Calculations on Co2P2O7 (P21/c) with r2SCAN+U yield a unit cell volume (Z = 2) of 236.9 Å³.
With LDA, we obtain for LiClO4 (Pnma) a unit-cell volume of 261.8 Å³ and a number of formula units Z of 4.
With r²SCAN, we obtain for Ca8Rh2Pd (Cm) a cell volume V (Z = 2) of 652.7 Å³.
Calculations on ZnNiMn2C (P4/mmm, No. 123) with r²SCAN yield a unit cell volume (5 atoms) of 59.60 Å³.
With r²SCAN, we obtain for AgY7S5 (Cmcm, No. 63) a unit cell volume of 1190 Å³ and a number of atoms in the cell of 52.
Calculations on GaAu6Pd (I4/mmm, No. 139) with vdW-DF-C09 yield a unit cell volume (Z = 2) of 268.8 Å³ and a volume per atom of 16.80 Å³.
Calculations on ordered Mg0.75Cd0.25S0.25Te0.75 (R3m, No. 160) with r2SCAN+D3(BJ)-ATM yield a unit cell volume (hexagonal axes) of 735.6 Å³ and a number of atoms in the cell of 24.
With MS2, we obtain for zinc-blende BeSe (F-43m) a unit-cell volume of 135.8 Å³ and a number of formula units Z of 4.
With SevenNet-0+D3(BJ) (machine-learned potential), we obtain for AlGaY2O6 (R3, No. 146) a unit-cell volume (hexagonal axes) of 323.0 Å³ and a number of formula units Z of 3.
With r²SCAN, we obtain for Ga2BO3F3 (P21212, No. 18) a conventional cell volume (Z = 2) of 168.7 Å³ and a volume per atom of 9.370 Å³.
Calculations on reidite (zirconium orthosilicate) with rigid-ion Morse (force field) yield a unit cell volume (Z = 4) of 238.5 Å³.
Calculations on Sn3AlPd2 (Pn-3m, No. 224) with GGA-PBEsol yield a conventional cell volume of 251.3 Å³ and a number of atoms in the cell of 12.